Computed values

r²SCAN predicts that Ca$_3$Ni$_2$Sb$_4$Zn$_2$ (P$\bar{3}$m1) has a ΔE$_{hull}$ of 98 meV per atom, a cohesive energy of the solid of 3.24 eV atom⁻¹, a density of states at the Fermi energy of 0.42 per eV per atom, a Sommerfeld parameter γ from the bare DOS at E$_F$ of 10.9 mJ/(mol K²), a density of 5.42 g/cm3 and a ΔH$_f$ (incl. SOC) of -0.634 eV atom⁻¹.

r²SCAN gives Cu$_6$Sc$_5$Ti (Immm) a ΔE$_{hull}$ of 25 meV per atom, a cohesive energy of the solid of 4.24 eV atom⁻¹, a density of states at the Fermi energy of 0.66 per eV per atom, a Sommerfeld parameter γ from the bare DOS at E$_F$ of 18.6 mJ/(mol K²) and a density of 5.49 g/cm3.

r²SCAN gives Au$_3$Ba$_2$In (Fmmm) a ΔE$_{hull}$ of 58 meV per atom, a cohesive energy of the solid of 3.51 eV atom⁻¹, a density of states at the Fermi energy of 0.65 per eV per atom, a Sommerfeld parameter γ from the bare DOS at E$_F$ of 9.24 mJ/(mol K²), a density of 9.09 g/cm3 and a ΔH$_f$ (incl. SOC) of -0.714 eV atom⁻¹.

r²SCAN predicts that AgSi$_4$Ti$_4$ (C2/m) has a ΔE$_{hull}$ of 125 meV per atom, a cohesive energy of the solid of 5.06 eV atom⁻¹, a density of states at the Fermi energy of 0.47 per eV per atom, a Sommerfeld parameter γ from the bare DOS at E$_F$ of 9.99 mJ/(mol K²) and a density of 4.98 g/cm3.

r²SCAN gives Ag$_2$In$_2$LaSc$_2$ (R$\bar{3}$m) a ΔE$_{hull}$ of 79 meV per atom, a cohesive energy of the solid of 3.62 eV atom⁻¹, a density of states at the Fermi energy of 0.63 per eV per atom, a Sommerfeld parameter γ from the bare DOS at E$_F$ of 10.50 mJ/(mol K²) and a density of 6.59 g/cm3.

r²SCAN predicts that La$_2$Pt$_8$Sb (Amm2) has a ΔE$_{hull}$ of 6 meV per atom, a cohesive energy of the solid of 5.96 eV atom⁻¹, a density of states at the Fermi energy of 0.48 per eV per atom, a Sommerfeld parameter γ from the bare DOS at E$_F$ of 12.4 mJ/(mol K²), a density of 14.87 g/cm3 and a ΔH$_f$ (incl. SOC) of -0.848 eV atom⁻¹.

r²SCAN predicts that MnRh$_2$Zn (P4/mmm) has a ΔE$_{hull}$ of 15 meV per atom, a cohesive energy of the solid of 4.34 eV atom⁻¹, a density of states at the Fermi energy of 0.57 per eV per atom, a Sommerfeld parameter γ from the bare DOS at E$_F$ of 5.32 mJ/(mol K²) and a density of 9.99 g/cm3.

r²SCAN predicts that In$_2$SnY (I$\bar{4}$m2) has a ΔE$_{hull}$ of 38 meV per atom, a cohesive energy of the solid of 3.52 eV atom⁻¹, a density of states at the Fermi energy of 0.43 per eV per atom, a Sommerfeld parameter γ from the bare DOS at E$_F$ of 4.08 mJ/(mol K²), a density of 7.25 g/cm3 and a ΔH$_f$ (incl. SOC) of -0.475 eV atom⁻¹.